Simulation summary

[r2SCAN+rVV10] Rb2Li2CaBr6 [C2/m]: volume per atom = 33.3 Å^3/atom